1. W5Fe in P4/mmm, no. 123: r²SCAN density 17.69 g/cm³, mean distance to the nearest neighbour 2.694 Å, lattice constant a 3.153 Å, lattice constant c 9.204 Å, mean distance from the W site to its first shell of neighbours 2.868 Å
2. 78SiO2·22La2O3 glass: r2SCAN+rVV10 (remark: a learned potential made the glass) density 4.003 g/cm³, Young's modulus 74.308 GPa, mean coordination of the cations 5.137, mean bond length 2.069 Å, formation energy -3.283 eV/atom
3. FeZn5Cd in Ama2, no. 40: GGA-PBEsol density 7.908 g/cm³, mean distance to the nearest neighbour 2.498 Å, lattice constant a 8.213 Å, lattice constant b 6.676 Å, lattice constant c 7.586 Å, mean distance from the Zn site to its first shell of neighbours 2.670 Å
4. T2-MgAl2C2: r2SCAN+rVV10 density 2.99 g/cm³, energy above competing phases -40 meV/atom, cohesive energy 5.14 eV/atom
5. HfSnO4 in Pmn21, no. 31: GGA-PBEsol density 9.803 g/cm³, mean distance to the nearest neighbour 2.102 Å, lattice constant a 3.353 Å, lattice constant b 5.544 Å, lattice constant c 6.583 Å, mean distance from the Sn site to its 9 nearest neighbours 2.350 Å
6. glassy Fe70Mo12B18: r²SCAN (remark: a learned potential made the glass) density 7.796 g/cm³, mean coordination 12.355, mean bond length 2.521 Å, formation energy 0.090 eV/atom
7. (OF3)(PF6) in P63, no. 173: r2SCAN+rVV10 density 2.78 g/cm³, energy above competing phases 121 meV/atom, cohesive energy 2.78 eV/atom
8. BaSbO2F in Cmcm, no. 63: r²SCAN density 5.52 g/cm³
9. Pr5Os2Ag in I4/mcm, no. 140: r²SCAN density 8.93 g/cm³, energy above competing phases 9 meV/atom, states at Fermi level 0.91 per eV per atom
10. AgSc(CO3)2 in C2/c, no. 15: r²SCAN density 4.10 g/cm³
11. NiFe2Ti3(PO4)6 in P1: r2SCAN+U density 3.36 g/cm³
12. Sc4RhCo2Mg in R-3m: r²SCAN density 5.221 g/cm³, mean distance to the nearest neighbour 2.735 Å, lattice constant a 4.544 Å, lattice constant c 22.67 Å, mean distance from the Mg site to its 8 nearest neighbours 2.864 Å
13. amorphous Ni42Zn30P18Au10: r²SCAN (remark: a learned potential made the glass) density 8.873 g/cm³, mean coordination 11.1, mean bond length 2.579 Å, formation energy -0.268 eV/atom
14. AuB26N27 in Cm, no. 8: r2SCAN+rVV10 density 2.83 g/cm³, energy above competing phases 131 meV/atom, cohesive energy 6.73 eV/atom
15. ordered MgSe0.5S0.5 in P-4m2, no. 115: r²SCAN density 2.72 g/cm³, energy above competing phases 25 meV/atom, cohesive energy 3.77 eV/atom
16. In (indium) in I4/mmm, no. 139: r²SCAN density 7.23 g/cm³, energy above competing phases -2 meV/atom, states at Fermi level 0.41 per eV per atom [measured: density = 7.3 g/cm³ (face-centred tetragonal, 293 K)]
17. CsP3O8 in P-3, no. 147: r2SCAN+rVV10 density 3.61 g/cm³, energy above competing phases -3 meV/atom, cohesive energy 5.16 eV/atom
18. ZnGeO2 in Pca21, no. 29: r²SCAN density 4.95 g/cm³, energy above competing phases 49 meV/atom, cohesive energy 4.24 eV/atom
19. Y3IrTe2 in C2/m, no. 12: r²SCAN density 7.07 g/cm³, energy above competing phases 37 meV/atom, cohesive energy 5.36 eV/atom, states at Fermi level 0.55 per eV per atom
20. ZrZn2 in P63/mmc, no. 194: r²SCAN density 7.40 g/cm³, cohesive energy 3.23 eV/atom, states at Fermi level 0.429 per eV per atom [measured: ZrZn2 (cubic, Fd-3m): density = 7.16 g/cm³]
21. 19Al2O3·8.3GeO2·72.6TeO2 glass: r2SCAN+rVV10 (remark: a learned potential made the glass) density 4.75 g/cm³
22. Cu3GaS6 in Cmmm: GGA-PBEsol density 4.353 g/cm³
23. zinc-blende beryllium selenide in F-43m, no. 216: r2SCAN+rVV10 density 4.28 g/cm³, energy above competing phases -943 meV/atom, cohesive energy 4.24 eV/atom [measured: density = 4.315 g/cm³ (sphalerite), cohesive energy = 725 kJ/mol (heats of formation)]
24. CaS2O5 in C2/c, no. 15: GGA-PBEsol density 2.450 g/cm³, mean distance to the nearest neighbour 1.624 Å, lattice constant a 7.953 Å, lattice constant b 11.28 Å, lattice constant c 6.530 Å, β of the conventional cell 121.5 °
25. NiAgZnBi2 in P1: r2SCAN+rVV10 density 9.48 g/cm³, energy above competing phases 54 meV/atom